Simulation summary

compound; space group; method; remark; result
InCrO4; Cmcm, No. 63; r2SCAN+U; the magnetic order is undecided; net moment 0.00 μB/formula unit
Sr5Cd3Sb3F7; P3; r2SCAN+rVV10; -; total moment μ_tot 0.00 μB per formula unit
SrMg2Ga2N4; Cm, No. 8; r2SCAN; -; magnetic moment 0.00 μB/formula unit
Hg4Ge23; Pm-3n, No. 223; r2SCAN; -; magnetic moment per formula unit 0.00 μB
CuMg2GaSe4; I-42m, No. 121; HSE06+D3; -; net magnetic moment 0.00 μB/formula unit
ErPtSb; F-43m; SOGGA11; other calculations of this phase find no net moment; magnetic moment 2.78 μB per formula unit
CaSnTe2; P4/mmm; PBE; -; total moment μ_tot 0.00 μB per formula unit
ScRhB; P2/m, No. 10; r2SCAN; the magnetic order is undecided; total spin moment per formula unit 0.00 μB
TmCuS2; P2/m, No. 10; r2SCAN; 4f moments left out; total spin moment 0.00 μB per formula unit
BaLa9Ge2S8; Pmma; r2SCAN; -; total magnetic moment 0.00 μB per formula unit
Cs2RbSbBr6; Fm-3m, No. 225; HSEsol; -; magnetic moment 0.00 μB per formula unit
Ni12AlO26; R-3; r2SCAN; -; total moment μ_tot 0.88 μB per formula unit
TiNiSb; F-43m; r2SCAN; -; total moment μ_tot 0.00 μB per formula unit
TiVO4; I-4m2; r2SCAN; -; total spin moment 1.00 μB per formula unit
LiLaAs2; P4/nmm; PBE; -; total spin moment per formula unit 0.00 μB
NaNiH2; P4/mmm, No. 123; r2SCAN; -; net magnetic moment 0.00 μB/formula unit